Cu3MnS4 (P-43m); r²SCAN; total spin moment: 0.00 μB/formula unit
monoclinic Zr2N2Te (C2/c, monoclinic); r2SCAN+rVV10; total spin moment: 0.00 μB/formula unit